Computed values

r²SCAN+U predicts that NiFeO(PO4) (Pnma) has a G-modulus of 62.5 GPa, a Young's modulus of 165 GPa, a negative ratio of transverse to axial strain of 0.32, a volumetric mass density of 4.33 g/cm^3, a B of 151 GPa and an elastic anisotropy index Aᵁ of 0.71.
r2SCAN gives YNi2As2 (P4/nmm) a G-modulus of 48.9 GPa, a Young's modulus of 131 GPa, a negative ratio of transverse to axial strain of 0.34, a volumetric mass density of 7.44 g/cm^3, a B of 134 GPa and an elastic anisotropy index Aᵁ of 0.13.
r2SCAN gives Ba3PdSc2O7 (P4/mmm) a G-modulus of 57 GPa and a Young's modulus of 147 GPa.
r²SCAN+rVV10 gives CuInSiTe4 (I-4) a G-modulus of 18 GPa and a Young's modulus of 46 GPa.
r2SCAN predicts that Y4C2TeSe (P-6m2) has a G-modulus of 65.0 GPa, a Young's modulus of 159 GPa, a negative ratio of transverse to axial strain of 0.23, a volumetric mass density of 5.69 g/cm^3, a B of 97.0 GPa and an elastic anisotropy index Aᵁ of 0.03.
r2SCAN predicts that ScPd5Zn4 (P4/mmm) has a G-modulus of 33.1 GPa, a Young's modulus of 92.4 GPa, a negative ratio of transverse to axial strain of 0.40, a volumetric mass density of 9.47 g/cm^3, a B of 147 GPa and an elastic anisotropy index Aᵁ of 15.
r2SCAN predicts that MgPd2In (Fm-3m) has a G-modulus of 36.1 GPa, a Young's modulus of 98.7 GPa, a negative ratio of transverse to axial strain of 0.37, a volumetric mass density of 8.81 g/cm^3, a B of 123 GPa and an elastic anisotropy index Aᵁ of 3.9.
r²SCAN+U predicts that Li5Cu(PO4)2 (P21/m) has a G-modulus of 42 GPa and a Young's modulus of 107 GPa.
r2SCAN predicts that Ca2Pd8As (Amm2) has a G-modulus of 37.4 GPa, a Young's modulus of 101 GPa, a negative ratio of transverse to axial strain of 0.35, a volumetric mass density of 8.27 g/cm^3, a B of 116 GPa and an elastic anisotropy index Aᵁ of 0.26.
r²SCAN+rVV10 gives BeSiSb2 (I-42d) a G-modulus of 45.0 GPa, a Young's modulus of 109 GPa, a negative ratio of transverse to axial strain of 0.22, a volumetric mass density of 4.79 g/cm^3, a B of 64.2 GPa and an elastic anisotropy index Aᵁ of 0.30.
r2SCAN predicts that Ta5GaP2 (I4/mcm) has a G-modulus of 119 GPa, a Young's modulus of 303 GPa, a negative ratio of transverse to axial strain of 0.27, a volumetric mass density of 13.7 g/cm^3, a B of 217 GPa and an elastic anisotropy index Aᵁ of 0.03.
r2SCAN gives FeRh6B3 (Cm) a G-modulus of 66 GPa and a Young's modulus of 182 GPa.
r2SCAN gives Sc7Cl12 (R3) a G-modulus of 23.3 GPa, a Young's modulus of 56.5 GPa, a negative ratio of transverse to axial strain of 0.21, a volumetric mass density of 2.82 g/cm^3, a B of 32.6 GPa and an elastic anisotropy index Aᵁ of 0.08.
r2SCAN gives La2Pd4AgZn3 (P-4m2) a G-modulus of 20.3 GPa, a Young's modulus of 56.9 GPa, a negative ratio of transverse to axial strain of 0.40, a volumetric mass density of 8.54 g/cm^3, a B of 97.9 GPa and an elastic anisotropy index Aᵁ of 0.28.
r²SCAN+rVV10 gives C26H46O4 (P-1) a G-modulus of 6.7 GPa, a Young's modulus of 17.4 GPa, a negative ratio of transverse to axial strain of 0.30, a volumetric mass density of 1.20 g/cm^3, a B of 12.3 GPa and an elastic anisotropy index Aᵁ of 8.6.